Task: estimate the DFT (PBEsol) result for Ba5Pt2Ga2O5 (I4/mmm).
Answer: net magnetic moment μ 0.00 μ_B/atom

Q: What does DFT-LDA give for ScBiSb2S6 (R3m, No. 160)?
A: The harmonic mean of the directional hole effective masses is 0.280 m₀.

Q: What does DFT (r2SCAN) give for In3Ir2Sc3 (P-62m, No. 189)?
A: The shear elastic modulus is 47 GPa and the modulus of elasticity in tension is 124 GPa.

Task: estimate the DFT (r2SCAN) result for TlCs (Fddd, No. 70).
Answer: Tl–Tl nearest-neighbor distance 3.06 angstrom and nearest-neighbour Cs–Tl distance 3.77 angstrom